DFT-r2SCAN run on cubic Ba4 Pt3 (I4̄3d) finished: shear modulus = 13.8 GPa, Young's modulus = 36.7 GPa, Poisson ratio = 0.33, density = 8.34 g/cm³, hydrostatic bulk modulus = 35.6 GPa, universal anisotropy index = 0.70